{"formula": "TiW3N4", "sg": "Pm-3m, #221", "case": "(310) surface, outermost layer W2N2, subsurface TiWN2 and, on the other side, outermost layer TiWN2, subsurface W2N2", "xc": "DFT-r2SCAN", "isotropic part of the mean tensile surface stress [N/m]": 6.1}